Task: estimate the DFT-PBEsol result for Rb2KPdCl6 in I4/m.
Answer: bulk modulus 20 GPa

Task: estimate the PET-OMat-S+D3(BJ) (machine-learned potential) result for Ga2IBr in C2/m.
Answer: bulk modulus 14 GPa

Q: What does r2SCAN+rVV10 give for Pb2AsI in R-3m?
A: The bulk modulus is 41 GPa.

Task: estimate the r2SCAN+U result for monoclinic MnAlTeO6 in C2/c.
Answer: bulk modulus 165 GPa

Q: What does DFT-r2SCAN give for LaV$_{3}$O$_{9}$ in P2$_{1}$/m, No. 11?
A: The bulk modulus is 74 GPa.

Task: estimate the DFT-PBEsol result for SrAl$_{3}$Si in I4mm, No. 107.
Answer: bulk modulus 61 GPa

Q: What does DFT-PBEsol give for BaAuGe$_{2}$ in R-3m, No. 166?
A: The bulk modulus is 62 GPa.

Task: estimate the MACE-MPA-0 (machine-learned potential) result for TaMn$_{2}$Ga in Fm-3m, No. 225.
Answer: bulk modulus 199 GPa

Q: What does DFT-PBEsol give for Mg$_{2}$AgInSe$_{4}$ in I-42m, No. 121?
A: The bulk modulus is 50 GPa.

Q: What does PET-OMat-S (machine-learned potential) give for V$_{2}$Mn in P-3m1, No. 164?
A: The bulk modulus is 211 GPa.

Q: What does DFT-r2SCAN give for KBi$_{2}$CuS$_{4}$ in Cmc2$_{1}$, No. 36?
A: The bulk modulus is 30 GPa.

Task: estimate the r2SCAN+rVV10 result for HfTe$_{2}$O$_{8}$ in P2$_{1}$, No. 4.
Answer: bulk modulus 126 GPa

Task: estimate the MS2 result for HfNbS in P4/nmm, No. 129.
Answer: bulk modulus 103 GPa

Task: estimate the DFT-r2SCAN result for Li4Sc3Zr7Co8Cu3Sn6Sb4 in Cm.
Answer: bulk modulus 123 GPa

Task: estimate the DFT-r2SCAN result for YbBi2O4I in P4/mmm.
Answer: bulk modulus 74 GPa

Q: What does DFT-r2SCAN give for Zr2Ta2CuC3 in P63/mmc?
A: The bulk modulus is 214 GPa.

Q: What does DFT-PBEsol give for ordered K$_{0.75}$Rb$_{0.25}$Br in Cmmm, No. 65?
A: The bulk modulus is 15 GPa.

Task: estimate the r2SCAN+rVV10 result for LiTlHg$_{2}$S$_{4}$ in I-42m, No. 121.
Answer: bulk modulus 48 GPa

Q: What does DFT-r2SCAN give for Y$_{3}$Cu$_{2}$Ga in P-3m1, No. 164?
A: The bulk modulus is 73 GPa.

Task: estimate the r2SCAN+rVV10 result for PbSn$_{3}$Te$_{4}$ in Pm-3m, No. 221.
Answer: bulk modulus 46 GPa

Task: estimate the DFT-PBEsol result for Y$_{3}$Zr$_{3}$Sb$_{2}$As$_{4}$ in P-1, No. 2.
Answer: bulk modulus 95 GPa

Q: What does r2SCAN+U give for MgV$_{2}$O$_{3}$ in P-3m1, No. 164?
A: The bulk modulus is 177 GPa.

Task: estimate the DFT-r2SCAN result for AgHg$_{2}$GaSe$_{4}$ in I-42m, No. 121.
Answer: bulk modulus 53 GPa

Q: What does DFT-PBEsol give for CaSc$_{2}$Cu$_{3}$ in P4/mmm, No. 123?
A: The bulk modulus is 73 GPa.